crystal & symmetry & theory & result \\
\hline
GeSb2Te4 & R-3m & PBEsol & unit-cell volume (hexagonal axes) 604.3 Å³; number of formula units Z 3 \\
Ni$_{2}$B & I4/mcm & revTPSS & unit-cell volume (12 atoms) 101.5 Å³; volume per atom 8.460 Å³ \\
H2FeO2 & P-3m1 & rev-vdW-DF2 & unit-cell volume 40.15 Å³; number of atoms in the cell 5 \\
WPt$_{3}$ & P4/mmm & PBEsol & unit-cell volume 60.24 Å³; number of formula units Z 1 \\